DFT results

Crystal, Symmetry, Functional, Remark, Result
PtPdGe₂, "Pmc2₁, #26", PET-OMAD-S (machine-learned potential), -, unit cell volume (Z = 2) 127.9 Å³
Sr₂HgO₃, "I4/mmm, #139", PBEsol, -, cell volume V (12 atoms) 192.2 Å³
CuS₂, "P4̄2₁m, #113", rev-vdW-DF2, -, unit-cell volume 108.7 Å³; number of atoms in the cell 6; volume per atom 18.12 Å³
Ta₃FeRu₂, "Cmmm, #65", r2SCAN, -, conventional cell volume (Z = 2) 184.3 Å³
Pd₄GeSi₃, "R3, #146", PBE, -, unit-cell volume (hexagonal axes) 359.4 Å³; number of formula units Z 3
Ga2InAs2Sb, I-4m2, optB88-vdW, -, unit cell volume (12 atoms) 338.4 Å³
CeRuAl, Pnma, r2SCAN, -, cell volume (24 atoms) 465.6 Å³
SnBiSbTe₄, "C2/m, #12", PBEsol, -, cell volume 873.8 Å³; number of formula units Z 4; volume per atom 31.21 Å³
CePd5Ge3, Pnma, r2SCAN, -, unit-cell volume 614.9 Å³; number of formula units Z 4; volume per atom 17.08 Å³
CsCl-type MgLa, -, AM05, -, volume of the conventional unit cell 60.36 Å³; number of atoms in the cell 2
Sc₂Ge₂SeF₁₃, "P1̄, #2", r2SCAN+rVV10, -, volume of the conventional unit cell (36 atoms) 511.9 Å³
IrNiCuAl3, P4mm, SevenNet-0 (machine-learned potential), doubtful: it relaxed to a cell whose proportions differ from the given one's by over 8%, cell volume (Z = 1) 79.20 Å³; volume per atom 13.20 Å³
BaRu2BiP, I4mm, r2SCAN, -, unit-cell volume (10 atoms) 232.5 Å³; volume per atom 23.25 Å³
Na₆Si₂O₇, "P1, #1", r2SCAN, -, conventional cell volume (Z = 1) 190.1 Å³
BaMgBO3F, P-6, r2SCAN+D3(BJ)-ATM, -, unit cell volume 93.61 Å³; number of formula units Z 1; volume per atom 13.37 Å³
Si₃Ge, "Cc, #9", PBE, -, unit-cell volume 306.9 Å³; number of formula units Z 4
Y₄CuTe₂Se, "P2/m, #10", r2SCAN+rVV10, -, conventional cell volume 210.6 Å³; number of formula units Z 1
AgMnO2, P63/mmc, PET-OMat-S (machine-learned potential), not the ground state, conventional cell volume (Z = 4) 208.1 Å³
AlIn₃SbAs₃, "Pm, #6", rMS-RPBEl, -, cell volume 232.6 Å³; number of formula units Z 1
NaTlNbCl₆, "P3̄1c, #163", r2SCAN+rVV10, -, unit cell volume 521.6 Å³; number of atoms in the cell 18
Sc₂PdZn, "P4/mmm, #123", HSE06, -, cell volume (Z = 1) 73.71 Å³; volume per atom 18.43 Å³
YbMnSi₂O₇, "C2, #5", r2SCAN+U, -, cell volume 251.7 Å³; number of atoms in the cell 22
Fe₃Al₃Ge₂, "P1̄, #2", r2SCAN, -, unit cell volume 217.3 Å³; number of formula units Z 2; volume per atom 13.58 Å³
SrCaPd₂In₄Si₂, "C2, #5", HSE06, -, cell volume V 446.5 Å³; number of formula units Z 2
ordered Mg₀.₅Zn₀.₅Be₂N₂, "R3m, #160", HSEsol, -, cell volume V (hexagonal axes) 243.3 Å³; number of atoms in the cell 30; volume per atom 8.110 Å³
Al₂CF₂, "I4̄m2, #119", r2SCAN+D4, -, unit-cell volume (Z = 2) 121.7 Å³; volume per atom 12.17 Å³
ZrSn(BO₃)₂, "R3̄, #148", r2SCAN+rVV10, -, volume of the unit cell (hexagonal axes) 360.3 Å³; number of formula units Z 3
Sc₃Os₄In, "Im3̄m, #229", r2SCAN, -, conventional cell volume (16 atoms) 264.0 Å³; volume per atom 16.50 Å³
Sn₃Zn₂O₅, "R3̄m, #166", r2SCAN+rVV10, -, unit cell volume (hexagonal axes) 392.9 Å³; number of formula units Z 3
Nb₂MoO₆(SeO₄)₂, "C2, #5", HSE06+D3, -, cell volume V (38 atoms) 543.4 Å³
Li₂O, "Fm3̄m, #225", r2SCAN, -, unit cell volume (12 atoms) 95.32 Å³
Ga₃PAs₂, "Imm2, #44", PBE, -, cell volume 276.5 Å³; number of atoms in the cell 12